DFT results

According to r2SCAN, amorphous Co0.8Ta0.15Si0.05 (remark: a learned potential made the glass) has a density ρ of 10.572 g/cm³, an average coordination number of 12.58, an average distance between bonded atoms of 2.569 angstrom and an E_form of 0.018 eV/atom.
According to r2SCAN+rVV10, Pt5TiTe2 in I4/mmm has a density ρ of 14.01 g/cm³, a cohesive energy per atom of 5.72 eV/atom and an electronic density of states at the Fermi level N(EF) of 0.466 per eV per atom.
According to r2SCAN, MnPbBaO4 in I4mm has a density ρ of 7.777 g/cm³, an average nearest-neighbor distance ⟨dNN⟩ of 2.114 angstrom, a length of lattice vector a of 3.856 angstrom, a lattice parameter c of 13.31 angstrom and a mean distance between the lead site and the 9 closest atoms of 2.693 angstrom.
According to PBEsol, PbY2O2 in I4/mmm has a density ρ of 6.90 g/cm³, an energy above the lowest-energy combination of other phases of -21 meV atom⁻¹ and an electronic density of states at the Fermi level N(EF) of 0.25 per eV per atom.
At the r2SCAN level, Ti5Ca2O12 in P-1 shows a density ρ of 4.05 g/cm³, an energy above the lowest-energy combination of other phases of 84 meV atom⁻¹ and a cohesive energy per atom of 6.56 eV/atom.
At the r2SCAN+rVV10 level, BiCuC2O6 in P-1 shows a density ρ of 5.02 g/cm³, an energy above the lowest-energy combination of other phases of 114 meV atom⁻¹ and a cohesive energy per atom of 5.13 eV/atom.
According to r2SCAN+rVV10, amorphous Ge0.52Si0.3Hf0.18O2 (remark: a learned potential made the glass) has a density ρ of 3.965 g/cm³, a tensile modulus of 54.2 GPa, a mean number of nearest neighbours around a cation of 4.30, an average distance between bonded atoms of 1.779 angstrom and an E_form of -2.42 eV/atom.
At the r2SCAN+rVV10 level, amorphous aluminum silicon lanthanum oxynitride (Si/(Al+Si+La) = 0.34, La/(Al+Si+La) = 0.17, N/(N+O) = 0.08) (remark: a learned potential made the glass) shows a density ρ of 3.605 g/cm³, a tensile modulus of 103.945 GPa, a mean number of nearest neighbours around a cation of 4.704, an average distance between bonded atoms of 1.946 angstrom and an E_form of -3.057 eV/atom.